First-principles data

r²SCAN+U predicts that orthorhombic U(PO4)(OH) (space group Cmce) has a nearest-neighbour H–O distance of 0.97 Å, a nearest-neighbour P–O distance of 1.51 Å and a nearest-neighbour U–O distance of 2.26 Å. r2SCAN meta-GGA gives orthorhombic VCrB (space group Pnma) a mean ε2 over 800–2500 nm (interband only, no Drude term) of 44. HSE06 hybrid DFT predicts that InAl5AsSb5 (space group P3m1) (at 3 GPa) has a lowest q = 0 optical phonon frequency ν_opt (minus sign if imaginary) of 31.54 cm-1. r²SCAN+rVV10 predicts that monoclinic Y3ScC2 (space group C2/m) has an elastic stiffness constant C46 of -22.3 GPa.